r2SCAN+U predicts that GaCrSbO6 [P42nm, No. 102] (calculated at 300 K) has a cutoff frequency for 50% of the phonon heat transport of 92 cm⁻¹ and a cutoff frequency for 90% of the phonon heat transport of 211 cm⁻¹.
r2SCAN+rVV10 predicts that Ba5Bi3F [I4/mcm, No. 140] (calculated at 300 K) has a cutoff frequency for 50% of the phonon heat transport of 24 cm⁻¹ and a cutoff frequency for 90% of the phonon heat transport of 80 cm⁻¹.
DFT (r2SCAN) predicts that BaSi2B2O8 [Pnma, No. 62] (calculated at 600 K) has a cutoff frequency for 50% of the phonon heat transport of 59 cm⁻¹ and a cutoff frequency for 90% of the phonon heat transport of 463 cm⁻¹.
DFT (r2SCAN) gives GdBi2O4I [P4/mmm, No. 123] (calculated at 300 K) a cutoff frequency for 50% of the phonon heat transport of 58 cm⁻¹ and a cutoff frequency for 90% of the phonon heat transport of 256 cm⁻¹.
r2SCAN+U predicts that Cu2Mn3O8 [C2/m] (at 600 K) has a cutoff frequency for 50% of the phonon heat transport of 79 cm⁻¹ and a cutoff frequency for 90% of the phonon heat transport of 245 cm⁻¹.
r2SCAN+U gives Ba2FeInO5 [Cmc21] (at 300 K) a cutoff frequency for 50% of the phonon heat transport of 45 cm⁻¹ and a cutoff frequency for 90% of the phonon heat transport of 154 cm⁻¹.
r2SCAN+rVV10 gives Cs2Ge2S5 [C2/c, No. 15] (calculated at 300 K) a cutoff frequency for 50% of the phonon heat transport of 19 cm⁻¹ and a cutoff frequency for 90% of the phonon heat transport of 53 cm⁻¹.
r2SCAN+rVV10 predicts that SiTeS [P21/c] (at 600 K) has a cutoff frequency for 50% of the phonon heat transport of 29 cm⁻¹ and a cutoff frequency for 90% of the phonon heat transport of 346 cm⁻¹.
r2SCAN+rVV10 predicts that In2AlAsSe3 [Cm, No. 8] (calculated at 300 K) has a cutoff frequency for 50% of the phonon heat transport of 38 cm⁻¹ and a cutoff frequency for 90% of the phonon heat transport of 85 cm⁻¹.
DFT (r2SCAN) gives RbCuHfSe2S [Cmcm, No. 63] (calculated at 300 K) a cutoff frequency for 50% of the phonon heat transport of 47 cm⁻¹ and a cutoff frequency for 90% of the phonon heat transport of 119 cm⁻¹.
DFT (r2SCAN) predicts that Na6CoSe4 [P63mc, No. 186] (calculated at 300 K) has a cutoff frequency for 50% of the phonon heat transport of 32 cm⁻¹ and a cutoff frequency for 90% of the phonon heat transport of 88 cm⁻¹.
r2SCAN+rVV10 gives BaTm2Se4 [Pnma, No. 62] (calculated at 300 K) a cutoff frequency for 50% of the phonon heat transport of 39 cm⁻¹ and a cutoff frequency for 90% of the phonon heat transport of 91 cm⁻¹.
DFT (r2SCAN) predicts that Sr4HfZr3O12 [P-1, No. 2] (calculated at 300 K) has a cutoff frequency for 50% of the phonon heat transport of 65 cm⁻¹ and a cutoff frequency for 90% of the phonon heat transport of 278 cm⁻¹.
r2SCAN+U predicts that Li2VF6 [P42/mnm, No. 136] (calculated at 300 K) has a cutoff frequency for 50% of the phonon heat transport of 83 cm⁻¹ and a cutoff frequency for 90% of the phonon heat transport of 262 cm⁻¹.
DFT (r2SCAN) predicts that CaGa2O4 [Pna21] (at 600 K) has a cutoff frequency for 50% of the phonon heat transport of 44 cm⁻¹ and a cutoff frequency for 90% of the phonon heat transport of 179 cm⁻¹.
r2SCAN+rVV10 predicts that ZnBeTe2 [P-4m2, No. 115] (calculated at 600 K) has a cutoff frequency for 50% of the phonon heat transport of 48 cm⁻¹ and a cutoff frequency for 90% of the phonon heat transport of 94 cm⁻¹.